Formula; Space group; Case; Theory; Result
Sr2BiVO6; Cmc21, No. 36; at 300 K; DFT-r2SCAN; "lattice thermal conductivity 1.7 W/(m K); isotopically pure lattice thermal conductivity 1.7 W/(m K); lattice thermal conductivity in 100 nm grains 1.3 W/(m K); lattice thermal diffusivity 0.84 mm²/s; isochoric heat capacity 2.00 MJ/(m³ K); heat capacity weighted anharmonic linewidth percent of frequency 3.5"
AlOCl; Pmmn; at 600 K; r2SCAN+rVV10; "lattice thermal conductivity 9.4 W/(m K); isotopically pure lattice thermal conductivity 9.5 W/(m K); lattice thermal conductivity in 100 nm grains 6.1 W/(m K); lattice thermal diffusivity 3.6 mm²/s; isochoric heat capacity 2.59 MJ/(m³ K); heat capacity weighted anharmonic linewidth percent of frequency 4.2"
Sr3GaRhO6; R-3c; at 300 K; DFT-r2SCAN; "lattice thermal conductivity 3.3 W/(m K); isotopically pure lattice thermal conductivity 3.3 W/(m K); lattice thermal conductivity in 100 nm grains 2.7 W/(m K); lattice thermal diffusivity 1.3 mm²/s; isochoric heat capacity 2.57 MJ/(m³ K); heat capacity weighted anharmonic linewidth percent of frequency 5.3"
MgIn2Te4; I-4; at 600 K; r2SCAN+rVV10; "lattice thermal conductivity 1.3 W/(m K); isotopically pure lattice thermal conductivity 1.3 W/(m K); lattice thermal conductivity in 100 nm grains 0.96 W/(m K); lattice thermal diffusivity 1.1 mm²/s; isochoric heat capacity 1.17 MJ/(m³ K); heat capacity weighted anharmonic linewidth percent of frequency 2.9"
BaCrTeO6; C2, No. 5; at 600 K; DFT-r2SCAN; "lattice thermal conductivity (a) 2.2 W/(m K); lattice thermal conductivity (b) 2.2 W/(m K); lattice thermal conductivity (c) 1.2 W/(m K)"
AlMoO4; Cmmm, No. 65; at 300 K; r2SCAN+U; "lattice thermal conductivity (a) 23 W/(m K); lattice thermal conductivity (b) 18 W/(m K); lattice thermal conductivity (c) 24 W/(m K)"
Sc2Se3; R-3m, No. 166; at 300 K; r2SCAN+rVV10; "lattice thermal conductivity 5.4 W/(m K); isotopically pure lattice thermal conductivity 5.6 W/(m K); lattice thermal conductivity in 100 nm grains 3.8 W/(m K); lattice thermal diffusivity 3.4 mm²/s; isochoric heat capacity 1.61 MJ/(m³ K); heat capacity weighted anharmonic linewidth percent of frequency 1.4"
CaMn(BO3)2; R-3, No. 148; at 600 K; r2SCAN+U; "lattice thermal conductivity 6.6 W/(m K); isotopically pure lattice thermal conductivity 6.7 W/(m K); lattice thermal conductivity in 100 nm grains 5.2 W/(m K); lattice thermal diffusivity 1.9 mm²/s; isochoric heat capacity 3.48 MJ/(m³ K); heat capacity weighted anharmonic linewidth percent of frequency 2.1"